Q: What does a learned potential, harmonic, on a structure that the potential relaxed and DFT didn't give for cubic Nb₃Co₃Sb₄ in I-43d (element: Sb)?
A: The lowest optical phonon at Γ (negative if imaginary) by a learned potential is 61 cm⁻¹, the highest phonon at Γ without the LO shift by a learned potential is 327 cm⁻¹, the lowest phonon among the waves that double the cell (negative if imaginary) by a learned potential is 49 cm⁻¹, the most imaginary phonon (negative, or 0 if there is none) by a learned potential is 0 cm⁻¹, the top of the phonon spectrum by a learned potential is 328 cm⁻¹ and the mean phonon frequency by a learned potential is 168 cm⁻¹.

Q: What does r2SCAN+U give for rhombohedral NiMnIn₂O₆ in R3?
A: The volume is 10.9 Å³ per atom.

Q: What does PBE give for Cu4FeS5 in I-4?
A: The formation energy is -0.28 eV per atom.

Task: estimate the r2SCAN, of the electrons alone, at long wavelengths result for tetragonal K₂BeSiO₄ in I-4.
Answer: refractive index 1.627 and birefringence 0.007

Task: estimate the r²SCAN result for orthorhombic BaPt₂B₂ in Cmcm.
Answer: density 9.23 g/cm³, energy above competing phases 96 meV/atom, cohesive energy 5.72 eV/atom and states at Fermi level 0.41 per eV per atom

Task: estimate the r²SCAN result for tetragonal Ti₂Cu in I4/mcm.
Answer: density 5.68 g/cm³, energy above competing phases 104 meV/atom, cohesive energy 4.43 eV/atom and states at Fermi level 0.95 per eV per atom

Q: What does r²SCAN give for rhombohedral HfNbC₂(10-10) surface in R-3m (4.6-Å-thick slab)?
A: The calculated band gap is 0.00 eV.

Q: What does r2SCAN+rVV10, for the best-conducting or the mean polarisation give for hexagonal LuHg₂ in P6/mmm?
A: The energy of the lowest plasmon for the best-conducting or the mean polarisation is 11.15 eV.